First-principles data

1. C5H3NO5 (C2/c): r2SCAN+rVV10 electron effective mass m_e* along the b direction 4.8 mₑ, m_e* at 7° from c 29 mₑ
2. C12H10Br2 (C2/c): r2SCAN+rVV10 electron effective mass m_e* along the b direction 4.3 mₑ, effective electron mass at 5° to the a* axis 4.6 mₑ, m_e* at 5° from c 8.3 mₑ
3. Fr3Al2H9 (P6_3/mmc): r2SCAN electron effective mass in the ab plane 0.51 mₑ, electron effective mass along the c axis 0.44 mₑ
4. Cs2TlAs (Amm2): r2SCAN+rVV10 electron effective mass m_e* along the b direction 0.46 mₑ, m_e* along a 0.73 mₑ, electron effective mass along the c axis 3.7 mₑ
5. C7H9LiO9S (P-1): r2SCAN+rVV10 m_e* along a 2.5 mₑ
6. AgBiW2O8 (silver bismuth tungstate) (C2/m): r2SCAN effective electron mass along a* 1.3 mₑ, electron effective mass m_e* along the b direction 2.5 mₑ, electron effective mass along the c axis 2.7 mₑ
7. C12H13N3 (P-1): r2SCAN+rVV10 effective electron mass at 14° to the [10−1] direction 3.0 mₑ, effective electron mass at 19° to the a* axis 3.9 mₑ, electron effective mass at 5° from the b axis 5.6 mₑ